Computed values

## tetragonal Pb2MgS2Se (I4/mmm, No. 139)
PET-OMAD-S (machine-learned potential) results
volume of the conventional unit cell (12 atoms): 288.8 Å³

## orthorhombic Au2SiTe3 (Cmc2_1, No. 36)
r2SCAN+D3(BJ) results
volume of the conventional unit cell: 721.9 Å³
number of atoms in the cell: 24

## In2Ga2AlAs3P2 (Cm)
GGA-PBEsol results
volume of the conventional unit cell: 473.3 Å³
number of atoms in the cell: 20
volume per atom: 23.66 Å³

## Ta5Ni (C2/m)
r2SCAN+rVV10 results
volume of the conventional unit cell (Z = 2): 200.4 Å³

## orthorhombic GaTlOSe (Pmm2, No. 25)
MACE-MPA-0 (machine-learned potential) results
volume of the conventional unit cell (Z = 1): 92.97 Å³
volume per atom: 23.24 Å³

## monoclinic RuGdO4 (C2/c, No. 15)
r²SCAN results
volume of the conventional unit cell (24 atoms): 294.7 Å³

## hexagonal lanthanum bromide (P6_3/m, No. 176)
rev-vdW-DF2 results
volume of the conventional unit cell: 245.9 Å³
number of atoms in the cell: 8
volume per atom: 30.74 Å³

## monoclinic GaAuSe2 (Cc, No. 9)
r2SCAN+rVV10 results
volume of the conventional unit cell (16 atoms): 380.6 Å³
volume per atom: 23.79 Å³

## Cs2LaBiTe4 (P2/m)
GGA-PBEsol results
volume of the conventional unit cell (Z = 1): 326.4 Å³

## hexagonal Co2NiSiGe (P-6m2, No. 187)
LDA results
volume of the conventional unit cell (5 atoms): 58.28 Å³
volume per atom: 11.66 Å³

## Fr2CsAgF6 (Fm-3m)
HSE06 results
volume of the conventional unit cell: 924.3 Å³
number of atoms in the cell: 40

## monoclinic Be2AgNaCl6 (C2/c, No. 15)
r²SCAN results
volume of the conventional unit cell (40 atoms): 863.2 Å³